Simulation summary

According to r2SCAN+rVV10, amorphous Al73Ba22B5 oxynitride with 47% N (remark: a learned potential made the glass) has a lattice vibrational entropy at 300 K of 2.00 k_B per atom and a zero-point energy of 84.1 meV per atom. According to r2SCAN+rVV10, a-N53O5Si42 (density 2.909 g/cm³) (remark: a learned potential made the glass) has a lattice vibrational entropy at 300 K of 1.23 k_B per atom and a zero-point energy of 108 meV per atom. According to r2SCAN+rVV10, a-Si0.3636N0.1818O0.4545 (remark: a learned potential made the glass; the cells have voids) has a lattice vibrational entropy at 300 K of 1.50 k_B per atom and a zero-point energy of 107 meV per atom. According to r2SCAN+rVV10, a-Hf0.79La0.21OxNy (N/(N+O) = 0.07) (remark: a learned potential made the glass) has a lattice vibrational entropy at 300 K of 2.62 k_B per atom and a zero-point energy of 63.7 meV per atom. According to r2SCAN+rVV10, a-(SiO2)0.592(CaO)0.408 (remark: a learned potential made the glass) has a lattice vibrational entropy at 300 K of 2.03 k_B per atom and a zero-point energy of 88.8 meV per atom. At the r2SCAN+rVV10 level, a-Ta2O5-TiO2-HfO2 (37 mol% Ta2O5 and 13.7 mol% HfO2, balance TiO2) (remark: a learned potential made the glass) shows a lattice vibrational entropy at 300 K of 2.33 k_B per atom and a zero-point energy of 72.4 meV per atom. According to r2SCAN meta-GGA, amorphous B24Fe66Si10 alloy (remark: a learned potential made the glass) has a lattice vibrational entropy at 300 K of 2.73 k_B per atom and a zero-point energy of 54.2 meV per atom. At the r2SCAN+rVV10 level, a-HfO2-SiO2-Al2O3 (38.6 mol% SiO2 and 13.6 mol% Al2O3, balance HfO2) (remark: a learned potential made the glass) shows a lattice vibrational entropy at 300 K of 2.00 k_B per atom and a zero-point energy of 85.4 meV per atom. At the r2SCAN meta-GGA level, amorphous Co0.8Si0.1B0.1 alloy (remark: a learned potential made the glass; some cells are partly ordered) shows a lattice vibrational entropy at 300 K of 3.19 k_B per atom and a zero-point energy of 44.7 meV per atom. At the r2SCAN+rVV10 level, a-(SiO2)0.431(PbO)0.569 (remark: a learned potential made the glass) shows a lattice vibrational entropy at 300 K of 2.98 k_B per atom and a zero-point energy of 72.4 meV per atom. According to r2SCAN+rVV10, a-Al0.9Si0.1O1.55 (remark: a learned potential made the glass) has a lattice vibrational entropy at 300 K of 1.55 k_B per atom and a zero-point energy of 93.0 meV per atom. According to r2SCAN+rVV10, amorphous Ge31Sb14Se55 (remark: a learned potential made the glass) has a lattice vibrational entropy at 300 K of 5.00 k_B per atom and a zero-point energy of 25.3 meV per atom.